Computed values

Within r²SCAN, CdGa4P4S (R3m) is found to have an in-plane electron effective mass m*ab of 0.23 m_0 and an effective mass of electrons along the crystallographic c axis of 0.72 m_0.

Within r²SCAN, Tl2PbCr2O8 (R-3m) is found to have an in-plane electron effective mass m*ab of 1.3 m_0 and an effective mass of electrons along the crystallographic c axis of 11 m_0.

Within r²SCAN, Cs2LaGdO4 (P-3m1) is found to have an in-plane electron effective mass m*ab of 0.48 m_0 and an effective mass of electrons along the crystallographic c axis of 0.97 m_0.

Ag3SCl (P21) was studied in r²SCAN, where its me* along b equals 0.22 m_0, its electron effective mass at 9° from the normal to the ab plane equals 0.24 m_0 and its electron effective mass me* at 9° from a equals 0.47 m_0.

Within r²SCAN, CuGe2P3 (Cc) is found to have an electron mass in a direction 34° away from the perpendicular to the b–c plane of 0.14 m_0, a me* along b of 0.26 m_0 and an effective mass of electrons at an angle of 34° to the crystallographic c axis of 0.27 m_0.

Within r2SCAN+rVV10, RbGeAs (R3m) is found to have an in-plane electron effective mass m*ab of 0.13 m_0 and an effective mass of electrons along the crystallographic c axis of 0.14 m_0.

Within r2SCAN+rVV10, Tl3USn2S6 (C2/m) is found to have a me* along b of 2.9 m_0 and a me*[100] of 3.2 m_0.

Within r2SCAN+rVV10, MnSn4Te5 (I4) is found to have an in-plane electron effective mass m*ab of 0.20 m_0 and an effective mass of electrons along the crystallographic c axis of 1.0 m_0.

Within r2SCAN+U, VOF (Pnma) is found to have a me*[100] of 1.1 m_0, an effective mass of electrons along the crystallographic c axis of 4.5 m_0 and a me* along b of 11 m_0.

Within r²SCAN, TaSbO4 (Pc) is found to have an effective electron mass at 14° to the [10−1] direction of 0.99 m_0, an effective electron mass at 11° to the [101] direction of 1.1 m_0 and a me* along b of 2.6 m_0.

Within r²SCAN, Nd2Mn3Sb4S12 (P-1) is found to have an electron effective mass me* at 9° from a of 0.45 m_0, an effective electron mass at 20° to the [01−1] direction of 0.69 m_0 and an effective electron mass at 11° to the [111] direction of 0.91 m_0.

ReP4 (Pbca) was studied in r²SCAN, where its me*[100] equals 1.5 m_0, its me* along b equals 1.6 m_0 and its effective mass of electrons along the crystallographic c axis equals 2.1 m_0.